Within PET-OMAD-S (machine-learned potential), ordered Mg₀.₅Zn₀.₅O (Cmmm, No. 65) (ε_biax = -0.75% in the (001) plane) is found to have an E_strained − E_unstrained of 0.533 meV per atom and a mean in-plane normal stress in the tension-positive convention of -0.900 GPa.
Within HSE, Ti₄CrN₄ (I4/m, No. 87) (ε_biax = +1.2% in the (001) plane) (remark: doubtful) is found to have an E_strained − E_unstrained of 3.774 meV per atom and a mean in-plane normal stress in the tension-positive convention of 4.998 GPa.